Computed values

With DFT-HSE06, we obtain for ordered ScSe0.5Te0.5 (#12) a conventional cell volume (8 atoms) of 180.4 Å³ and a volume per atom of 22.55 Å³. Calculations on O2H5Br (C2/m) with r²SCAN+rVV10 yield a conventional cell volume (Z = 2) of 168.0 Å³. With DFT-PBE, we obtain for hexagonal delafossite ScCuO2 a conventional cell volume (8 atoms) of 104.3 Å³. Calculations on ZrIr2In (#139) with DFT (LDA) yield a conventional cell volume of 132.3 Å³, a number of formula units Z of 2 and a volume per atom of 16.53 Å³. With PET-OMat-S (machine-learned potential), we obtain for Cu3Si (#225) a conventional cell volume of 192.7 Å³, a number of atoms in the cell of 16 and a volume per atom of 12.05 Å³. Calculations on Fe5In (P-3m1) with SCAN yield a conventional cell volume of 77.89 Å³ and a number of atoms in the cell of 6. With DFT-r2SCAN, we obtain for Hf4CuGe4 (C2/m) a conventional cell volume of 312.8 Å³ and a number of atoms in the cell of 18. Calculations on CaAuZn2Ge (#107) with OFR2 yield a conventional cell volume of 189.0 Å³ and a number of formula units Z of 2. Calculations on C2H10N2Te5 (#18) with rVV10 yield a conventional cell volume of 584.7 Å³ and a number of atoms in the cell of 38. Calculations on Sc2S2Se (#166) with r²SCAN+D3(BJ) yield a conventional cell volume (hexagonal axes) of 333.7 Å³, a number of atoms in the cell of 15 and a volume per atom of 22.24 Å³. With r²SCAN+U, we obtain for SnV2O7 (#205) a conventional cell volume of 674.4 Å³ and a number of formula units Z of 4. Calculations on Pb3CdSSe3 (#99) with WC yield a conventional cell volume of 214.3 Å³ and a number of atoms in the cell of 8. Calculations on TiZrTa2Si2 (#107) with DFT-r2SCAN yield a conventional cell volume of 208.5 Å³ and a number of atoms in the cell of 12. With DFT-PBEsol, we obtain for Mg4Zn2Te3S3 (#1) a conventional cell volume of 310.5 Å³, a number of atoms in the cell of 12 and a volume per atom of 25.88 Å³. With DFT-r2SCAN, we obtain for Ge5Si (#164) a conventional cell volume (Z = 2) of 267.4 Å³. Calculations on KZnP (#194) with DFT-r2SCAN yield a conventional cell volume (Z = 2) of 144.9 Å³. With MACE-MPA-0 (machine-learned potential), we obtain for Fe2PdPt3Ni2 (Pmmm) a conventional cell volume of 109.9 Å³ and a number of formula units Z of 1. Calculations on CoFeS4 (P21/c) with DFT-r2SCAN yield a conventional cell volume (Z = 2) of 163.4 Å³. With DFT-r2SCAN, we obtain for TiGaAl2 (#139) a conventional cell volume (Z = 2) of 124.9 Å³ and a volume per atom of 15.61 Å³. With DFT-PBE, we obtain for Cd2AsCl (#160) a conventional cell volume (hexagonal axes) of 374.6 Å³ and a number of formula units Z of 3. Calculations on ordered Hf0.5Zr0.5O2 (#115) with DFT-r2SCAN yield a conventional cell volume of 67.17 Å³ and a number of atoms in the cell of 6. With PET-OMat-S (machine-learned potential), we obtain for rutile SnO2 (#136) a conventional cell volume (6 atoms) of 75.77 Å³ and a volume per atom of 12.63 Å³. Calculations on Ba4RhAsBrCl (#10) with DFT-r2SCAN yield a conventional cell volume of 287.8 Å³ and a number of formula units Z of 1. With DFT (LDA), we obtain for FeIn (Pm-3m) a conventional cell volume (2 atoms) of 29.04 Å³.